DFT results

At the GW (G0W0 from r²SCAN) level, Ba2MoO5 [Pna21] shows a calculated band gap of 4.6 eV. According to DFT (r2SCAN), monoclinic TlCsCO3 [C2/m, no. 12] has a calculated band gap of 3.5 eV. According to DFT (r2SCAN), tetragonal Ga3Mg [I4/mmm, no. 139] has a calculated band gap of 0.0 eV. At the HSE06+D3(BJ) level, tetragonal BiYO2I2 [P4mm, no. 99] shows a calculated band gap of 2.8 eV. At the hybrid DFT (HSE06) level, monoclinic YNaK2Br6 [P2_1/c, no. 14] shows a calculated band gap of 5.8 eV. At the OFR2 level, Cs4Cd4P2BiSb [P4mm] (2 + 2 superlattice) shows a calculated band gap of 0.0 eV. At the hybrid DFT (HSE06) level, triclinic C10H10BrNS [P-1, no. 2] shows a calculated band gap of 3.5 eV. At the hybrid DFT (HSE06) level, monoclinic Bi2SnLa4Se [P2/m, no. 10] shows a calculated band gap of 0.0 eV. At the DD-r²SCANH with spin-orbit coupling level, monoclinic BiTlO2 [C2/c, no. 15] shows a calculated band gap of 2.4 eV. According to DFT (r2SCAN), orthorhombic FeSc3B7 [Cmcm, no. 63] has a calculated band gap of 0.0 eV. According to r²SCAN+rVV10, orthorhombic Al2Ag3Ba [Cmcm, no. 63] has a calculated band gap of 0.0 eV. According to DFT (r2SCAN), Sr2NiPtIn4 [Amm2] has a calculated band gap of 0.0 eV.